amorphous Si3N4, Tl on Si's site, mean over sites; HSE06 hybrid DFT (remark: this method missed its lab check in oxides; a learned potential made the glass; only 1 of 6 sites gave a value); vertical level above valence band (charge 0 to -1): 1.88 eV; vertical level below conduction band (charge 0 to -1): 2.04 eV
tetragonal BaGaAlSe₄ [P4/nbm], valence-band holes; r²SCAN + SOC; highest power factor over relaxation time (300 K): 9.2 ×10¹⁰ W/(m K² s); highest power factor over relaxation time (600 K): 21 ×10¹⁰ W/(m K² s); highest power factor over relaxation time (900 K): 26 ×10¹⁰ W/(m K² s)